{"compound": "melt-quenched amorphous Si90O10 (ρ = 2.385 g/cm³)", "method": "r²SCAN+rVV10", "remark": "a learned potential made the glass", "scalar pressure P [GPa]": 1.6}
{"compound": "amorphous Si42N35H23 at 2.465 g/cm³", "method": "r²SCAN+rVV10", "remark": "a learned potential made the glass", "scalar pressure P [GPa]": 1.2}